Simulation summary

compound & space group & functional & volume [Å3/atom] \\
\hline
CaMgCd & #74 & r2SCAN meta-GGA & 26.2 \\